Simulation summary

Q: What does SCAN give for HfRh4Zn2Si in P4/mmm?
A: The unit-cell volume (8 atoms) is 109.3 Å³ and the volume per atom is 13.67 Å³.

Q: What does r2SCAN give for ZrNbO$_{4}$ in C2/m?
A: The unit-cell volume is 336.2 Å³ and the number of formula units Z is 4.

Task: estimate the r²SCAN+rVV10 result for NiCo$_{4}$ in I4/m.
Answer: unit-cell volume 105.9 Å³ and number of atoms in the cell 10

Q: What does r2SCAN give for MgZnSSe in Pm?
A: The unit-cell volume is 181.5 Å³, the number of atoms in the cell is 8 and the volume per atom is 22.68 Å³.

Task: estimate the PET-OMat-S (machine-learned potential) result for CaMg$_{5}$ZnCu in Imm2.
Answer: unit-cell volume 357.0 Å³ and number of formula units Z 2

Task: estimate the r2SCAN result for Ti5Ge3 in I4/mcm.
Answer: unit-cell volume (Z = 4) 514.6 Å³ and volume per atom 16.08 Å³

Q: What does PET-MAD-S 1.6 (machine-learned potential) give for pyrite-type OsS2 in Pa-3?
A: The unit-cell volume (12 atoms) is 179.5 Å³ and the volume per atom is 14.96 Å³.

Q: What does r2SCAN give for tungstic oxide in P4/nmm?
A: The unit-cell volume (Z = 2) is 112.1 Å³.

Q: What does r2SCAN give for europium orthosilicate in P2$_{1}$/m?
A: The unit-cell volume (Z = 2) is 204.3 Å³.

Q: What does PBEsol give for PdPb in Cmcm?
A: The unit-cell volume is 172.0 Å³ and the number of formula units Z is 4.

Q: What does r²SCAN+rVV10 give for GeAs2Te2 in C2/m?
A: The unit-cell volume is 592.6 Å³ and the number of formula units Z is 4.

Q: What does PBEsol give for SrIrGe$_{3}$ in Fmm2?
A: The unit-cell volume (Z = 4) is 398.6 Å³.